DFT results

ScWO4 (space group Cmmm)
functional: GW (G0W0 from r²SCAN)
computed energy gap: 1.71 eV

AgRb5O2Te (space group No. 123)
functional: MACE-MPA-0 (machine-learned potential)
G_Hill: 8.79 GPa
Hill Young's modulus EH: 22.97 GPa
elastic modulus C11: 34.38 GPa
elastic modulus C12: 8.56 GPa
elastic modulus C13: 12.73 GPa
elastic modulus C33: 44.24 GPa

CH4LaNaO7P2 (space group No. 14)
functional: r²SCAN+rVV10 shifted to the HSE06 gap
direct absorption edge (α = 1 μm⁻¹): 7.21 eV
computed absorption onset energy minus bandgap: 0.15 eV
direct absorption edge (α = 10 μm⁻¹): 7.41 eV
absorption coefficient at 589 nm from direct transitions: 0.00 per μm
ideal solar cell efficiency for a 0.5 μm thick absorber with direct absorption only: 0.0 %

Sn2NiZr6H10 (space group No. 190)
functional: DFT-r2SCAN
reflectivity at 450 nm: 48 %
reflectivity at 550 nm: 49 %
reflectivity at 633 nm: 51 %
reflectivity at 650 nm: 51 %

La4Al3Ga (space group C2/m)
functional: DFT-PBEsol
cell volume per atom: 25.1 A^3/atom

SnPb7Te8 (space group No. 225)
functional: r²SCAN+rVV10 shifted to the HSE06 gap
static index of refraction (electronic only): 4.89
electronic dielectric constant: 23.9
index of refraction n for 589 nm light: 7.64
direct absorption edge (α = 1 μm⁻¹): 1.11 eV
computed absorption onset energy minus bandgap: 0.38 eV
direct absorption edge (α = 10 μm⁻¹): 1.54 eV

Sc3AsO7 (space group No. 20)
functional: DFT-r2SCAN
r²SCAN energy gap without spin-orbit interaction: 3.85 eV

SnPd6Sb (space group No. 123)
functional: DFT-r2SCAN
width of the energy range where the principal components of Re ε differ in sign: 0.00 eV
absorptive part ε2 of the interband dielectric function averaged from 800 to 2500 nm: 33

Ba2SnTeSe5 (space group Cmc21), 119Sn Mössbauer spectrum
functional: r²SCAN+rVV10
δ(Sn) relative to CaSnO3 or SnO2: 2.18 mm/s
quadrupole splitting ΔEQ of Sn: 0.68 mm/s
electric field gradient Vzz at Sn: -7.25 ×10²¹ V/m²
(Vxx − Vyy)/Vzz at the Sn site: 0.91

CaZrN2 (space group Imma)
functional: N12
remark: doubtful: it includes the strain energy of another functional's geometry
formation energy: -1.24 eV atom⁻¹

RbCr5Te8 (space group C2/m)
functional: r²SCAN+rVV10
bulk modulus K: 40 GPa

SrSi7P10 (space group No. 1)
functional: HSE06 with spin–orbit coupling
intrinsic Seebeck coefficient at 900 K: -576 μV/K